DFT results

Ag2W3 (Fmmm, #69); EAM (force field); conventional cell volume: 335.4 Å³; number of atoms in the cell: 20
SnPd2Au (P4/mmm, #123); LDA; conventional cell volume: 64.30 Å³; number of formula units Z: 1